Computed values

triclinic RuLi2RbCl8 (P-1)
functional: r2SCAN+rVV10
valence-band separation Ev1 − Ev2 within the VBM spin channel: 0.30 eV